(11-1) VPd<sub>3</sub>S surface (Cc) | r²SCAN | surface energy 0.61 J m-2
(20-21) Ti<sub>6</sub>Ga<sub>2</sub>O surface (P-3m1) | r²SCAN | surface energy 1.89 J m-2
(100) ordered Sn<sub>0.4</sub>Ge<sub>0.6</sub>Se<sub>0.2</sub>Te<sub>0.8</sub> surface (Imm2), 8.4 Å thick film | r²SCAN | surface energy 0.24 J m-2
(10-10) Ti<sub>3</sub>N surface (R-3c), 7.3 Å thick film | PET-MAD-S 1.6 (machine-learned potential) | surface energy 2.62 J m-2
(100) inverse spinel magnesium indium oxide surface (Imma) | r²SCAN | surface energy 1.52 J m-2
(110) SrLaCoH<sub>6</sub> surface (F-43m), 5.1 Å thick film | GGA-PBEsol | surface energy 0.81 J m-2
(010) FeSbSe surface (P2<sub>1</sub>/c), 6.0 Å thick film | SevenNet-l3i5 (machine-learned potential) | surface energy 0.69 J m-2
(10-10) Hf<sub>3</sub>Co<sub>2</sub>Zn<sub>3</sub> surface (P-62m), 17.4 Å thick film | r²SCAN | surface energy 2.38 J m-2
Ba4SiP4 (P-43n), (211) surface | r²SCAN | surface energy 0.72 J m-2
(0001) Ca<sub>2</sub>Zr<sub>7</sub>O<sub>16</sub> surface (R-3), terminated by 3 O over 3 Zr | r²SCAN | surface energy 1.23 J m-2
NbS2 (R-3m), (01-18) surface, ending in S (out of NbS2) over NbS (out of NbS2) and NbS2 | r²SCAN+rVV10 | surface energy 0.41 J m-2
PtNi4 (I4/m), (110) surface, 4.0 Å film | HISS (remark: doubtful: it includes the strain energy of another functional's geometry) | surface energy 1.49 J m-2
(111) double perovskite barium zinc tungstate surface | r²SCAN | surface energy 0.97 J m-2
tetragonal B2Co2Dy (I4/mmm, No. 139), (1 1 6)-oriented surface, no spin | r²SCAN | surface energy 2.33 J m-2
Cu2HfSn (P63/mmc), (21-30) surface | r²SCAN | surface energy 1.50 J m-2
(111) calcium pyroarsenate surface (C2/c) | r²SCAN | surface energy 0.82 J m-2